compound  space group  method  electron effective mass at 6° from the b axis [m0]  electron m* at 6° relative to the a axis [m0]  electron m* at 4° relative to the a–b plane normal [m0]
Gd3CuO6  P-1  r²SCAN  1.0  4.2  9.6